Simulation summary

DFT-r2SCAN gives Li₃P₇ (P2₁2₁2₁, No. 19) an electron Fröhlich coupling constant of 1.42, an electron polaron binding energy Ep of 47 meV, a m*_pol (electron) of 1.5 mₑ, a Frohlich coupling strength for holes of 1.76, an E_bind of the hole polaron of 59 meV and an effective mass of the hole polaron of 2.6 mₑ.
DFT-r2SCAN predicts that SnCaO₂S (P4mm, No. 99) has an electron Fröhlich coupling constant of 0.899, an electron polaron binding energy Ep of 52 meV, a m*_pol (electron) of 0.24 mₑ, a Frohlich coupling strength for holes of 2.65, an E_bind of the hole polaron of 157 meV and an average LO phonon energy of 57 meV.
DFT-r2SCAN gives novgorodovaite (Ca₂(C₂O₄)Cl₂·2H₂O) an electron Fröhlich coupling constant of 7.61 and an average LO phonon energy of 49 meV.
r2SCAN+rVV10 and r2SCAN gives BaBi2SnS6 (R3) an electron Fröhlich coupling constant of 1.80, an electron polaron binding energy Ep of 54 meV, a m*_pol (electron) of 1.4 mₑ, a Frohlich coupling strength for holes of 1.25, an E_bind of the hole polaron of 37 meV and an effective mass of the hole polaron of 0.61 mₑ.
r2SCAN+rVV10 and r2SCAN predicts that Ba₃As₄ (Fdd2, No. 43) has an electron Fröhlich coupling constant of 1.19, an electron polaron binding energy Ep of 20 meV, a m*_pol (electron) of 0.84 mₑ, a Frohlich coupling strength for holes of 1.30, an E_bind of the hole polaron of 22 meV and an effective mass of the hole polaron of 1.1 mₑ.
DFT-r2SCAN predicts that CaSr₂F₆ (Immm, No. 71) has an electron Fröhlich coupling constant of 3.83, an electron polaron binding energy Ep of 206 meV, a m*_pol (electron) of 1.3 mₑ and an average LO phonon energy of 51 meV.
r2SCAN+U predicts that RhCoY₂O₆ (P2₁/c, No. 14) has an electron Fröhlich coupling constant of 1.82, an electron polaron binding energy Ep of 102 meV, a m*_pol (electron) of 2.7 mₑ and an average LO phonon energy of 55 meV.
DFT-r2SCAN gives Ruddlesden–Popper Zr₂Ba₃O₇ an electron Fröhlich coupling constant of 2.62, an electron polaron binding energy Ep of 174 meV, a m*_pol (electron) of 1.3 mₑ and an average LO phonon energy of 64 meV.
DFT-r2SCAN predicts that Cd₂MgO₃ (Cmc2₁, No. 36) has an electron Fröhlich coupling constant of 0.870, an electron polaron binding energy Ep of 53 meV, a m*_pol (electron) of 0.27 mₑ, a Frohlich coupling strength for holes of 2.70, an E_bind of the hole polaron of 169 meV and an effective mass of the hole polaron of 4.9 mₑ.
DFT-r2SCAN predicts that Ag3PtF7 (Cm) has an electron Fröhlich coupling constant of 3.63, an electron polaron binding energy Ep of 73 meV, a m*_pol (electron) of 1.4 mₑ, a Frohlich coupling strength for holes of 15.1 and an average LO phonon energy of 19 meV.
DFT-r2SCAN predicts that BaSCNCl (P2₁/m, No. 11) has an electron Fröhlich coupling constant of 4.60, an electron polaron binding energy Ep of 120 meV, a m*_pol (electron) of 4.0 mₑ, a Frohlich coupling strength for holes of 7.37 and an average LO phonon energy of 24 meV.
r2SCAN+rVV10 and r2SCAN gives BiN₂F₃ (P2₁/m, No. 11) an electron Fröhlich coupling constant of 7.69, a Frohlich coupling strength for holes of 10.1 and an average LO phonon energy of 40 meV.
DFT-r2SCAN predicts that Ga₅Bi₃O₁₂ (Ia3̄d, No. 230) has an electron Fröhlich coupling constant of 4.12, an electron polaron binding energy Ep of 220 meV, a m*_pol (electron) of 5.0 mₑ, a Frohlich coupling strength for holes of 4.24, an E_bind of the hole polaron of 227 meV and an effective mass of the hole polaron of 5.1 mₑ.
DFT-r2SCAN predicts that Li₂BaMgP₂O₈ (P3̄, No. 147) has an electron Fröhlich coupling constant of 2.55, an electron polaron binding energy Ep of 169 meV, a m*_pol (electron) of 0.82 mₑ and an average LO phonon energy of 64 meV.
r2SCAN+rVV10 and r2SCAN gives Cd₃SeS₂ (Fdd2, No. 43) an electron Fröhlich coupling constant of 0.470, an electron polaron binding energy Ep of 15 meV, a m*_pol (electron) of 0.14 mₑ, a Frohlich coupling strength for holes of 1.17, an E_bind of the hole polaron of 39 meV and an average LO phonon energy of 33 meV.
DFT-r2SCAN gives InB₃O₆ (C2, No. 5) an electron Fröhlich coupling constant of 2.24, an electron polaron binding energy Ep of 171 meV, a m*_pol (electron) of 0.95 mₑ, a Frohlich coupling strength for holes of 5.01, an E_bind of the hole polaron of 396 meV and an effective mass of the hole polaron of 12 mₑ.
DFT-r2SCAN gives AuO (P21/c) an electron Fröhlich coupling constant of 0.139, an electron polaron binding energy Ep of 7.6 meV, a m*_pol (electron) of 0.90 mₑ, a Frohlich coupling strength for holes of 0.119, an E_bind of the hole polaron of 6.5 meV and an effective mass of the hole polaron of 0.85 mₑ.
DFT-r2SCAN gives AlY₂F₉ (P3̄m1, No. 164) an electron Fröhlich coupling constant of 4.96, an electron polaron binding energy Ep of 272 meV, a m*_pol (electron) of 2.5 mₑ, a Frohlich coupling strength for holes of 14.6 and an average LO phonon energy of 51 meV.
DFT-r2SCAN gives LiGeNbO₅ (Pnma, No. 62) an electron Fröhlich coupling constant of 4.61, an electron polaron binding energy Ep of 397 meV, a Frohlich coupling strength for holes of 4.27, an E_bind of the hole polaron of 363 meV and an average LO phonon energy of 80 meV.
r2SCAN+rVV10 and r2SCAN gives Bi₂Sr₄O (P2₁/m, No. 11) an electron Fröhlich coupling constant of 0.573, an electron polaron binding energy Ep of 9.3 meV, a m*_pol (electron) of 0.12 mₑ, a Frohlich coupling strength for holes of 1.18, an E_bind of the hole polaron of 19 meV and an average LO phonon energy of 16 meV.
DFT-r2SCAN gives BeZn₄S₅ (I4̄m2, No. 119) an electron Fröhlich coupling constant of 0.569, an electron polaron binding energy Ep of 27 meV, a m*_pol (electron) of 0.26 mₑ, a Frohlich coupling strength for holes of 0.963, an E_bind of the hole polaron of 46 meV and an effective mass of the hole polaron of 0.78 mₑ.
DFT-r2SCAN gives LiGaSiO4 (R3) an electron Fröhlich coupling constant of 1.89, an electron polaron binding energy Ep of 154 meV, a m*_pol (electron) of 0.70 mₑ and an average LO phonon energy of 80 meV.